Computed values

monoclinic Fr₃NbF₇ (space group Cm, No. 8) by r2SCAN shifted to the HSE06 gap → computed blueshift of the absorption onset from the bandgap 5.18 eV, lowest photon energy with direct absorption coefficient α_dir ≥ 10 μm⁻¹ 7.82 eV, optical absorption coefficient for vertical transitions at a wavelength of 589 nm 0.00 per μm, theoretical maximum power conversion efficiency of a 0.5 μm thick solar cell from direct absorption 0.9 %
trigonal Cs₃Li₂UBr₉ (space group P-3m1, No. 164) by HSE06 hybrid DFT → magnitude of the largest U magnetic moment within atomic spheres 1.94 μ_B
orthorhombic La₂Mg₄FeCu (space group Amm2, No. 38) by r2SCAN meta-GGA → average La Bader charge 0.98 e, average Mg Bader charge 0.90 e, average Fe Bader charge -2.98 e, average Cu Bader charge -2.59 e
cubic Fr₂NbCl₆ (space group Fm-3m, No. 225) by HSE06 hybrid DFT → computed min. direct gap 1.70 eV